Calculated properties

* VNb2N3 [P-3m1]: r2SCAN net moment 0.00 μB/formula unit
* Ru2YSi2 [I4/mmm]: PBE magnetic moment 0.00 μB per formula unit
* NbCoPdSi2 [I-4m2]: LDA magnetic moment 0.18 μB/formula unit
* Sn3Nb5O15 [Cm]: r2SCAN net magnetisation 0.00 μB per formula unit
* BiGdS3 [Cm]: PBEsol (remark: another spin order may be lower) total magnetic moment 7.0 μB per formula unit
* Be2SeS [Pna21]: HSE06 magnetic moment 0.00 μB/formula unit
* FeMnCo2Ni8 [P-31m]: r²SCAN-L (remark: another spin order may be lower) net magnetic moment 14.42 μB per formula unit
* lacunar spinel Nb4GaS8: B3LYP magnetic moment 0.00 μB per formula unit
* triclinic potassium gadolinium molybdate: PBE+U (remark: other calculations of this phase find no net moment) magnetic moment 7.00 μB per formula unit
* 1T-PdSe2 [P-3m1]: r2SCAN magnetic moment per formula unit 0.00 μB
* MnNi2Zn [Fm-3m]: r2SCAN net magnetic moment per f.u. 5.00 Bohr magnetons
* FeCaOS [P63mc]: PBE magnetic moment 0.00 μB per formula unit